tetragonal Y4InS3 [I4/mmm] / r2SCAN / volume of the unit cell: 375.6 Å³ / number of formula units Z: 2
Be3Cd3SeTe5 [P3m1] / r²SCAN+D4+SOC / volume of the unit cell: 328.5 Å³ / number of formula units Z: 1
hexagonal FrScSe2 [P63/mmc] / r²SCAN+D3(BJ) / volume of the unit cell: 235.9 Å³ / number of formula units Z: 2
InAu2Sb [Pmma] / BEEF-vdW / volume of the unit cell (8 atoms): 198.4 Å³
monoclinic Cs2Li2PtO4 [C2/m] / r²SCAN+D3(BJ)-ATM / volume of the unit cell: 258.0 Å³ / number of atoms in the cell: 18
monoclinic TlTeF5 [Pm] / PBEsol / volume of the unit cell (Z = 1): 139.4 Å³
orthorhombic MnCrIr2O5F3 [Pca21] / r²SCAN+U / volume of the unit cell (Z = 4): 528.0 Å³
tetragonal VFe2ScN [P4/mmm] / HSE06 (remark: doubtful) / volume of the unit cell: 64.69 Å³ / number of formula units Z: 1
K2Au8Sn3Ge [Fmm2] / PBE / volume of the unit cell (56 atoms): 1352 Å³
HfMnIr2Co2Ga2 [P-4m2] / PET-OMat-S (machine-learned potential) / volume of the unit cell: 112.3 Å³ / number of formula units Z: 1
cubic TlBa2SbO6 [Fm-3m] / r2SCAN / volume of the unit cell: 596.8 Å³ / number of atoms in the cell: 40
GaPN2O [Cm] / PBEsol / volume of the unit cell (Z = 4): 236.7 Å³
tetragonal Ta2TiC3 [I4/mmm] / r2SCAN / volume of the unit cell: 130.3 Å³ / number of atoms in the cell: 12
monoclinic CuGaW2O8 [C2/c] / HSE06 / volume of the unit cell (48 atoms): 523.7 Å³
rhombohedral ZnGeSe3 [R-3] / HSE06 / volume of the unit cell (hexagonal axes, Z = 6): 731.7 Å³
monoclinic Ba5AcZn2Ta4O18 [P2/m] / r2SCAN / volume of the unit cell: 411.0 Å³ / number of formula units Z: 1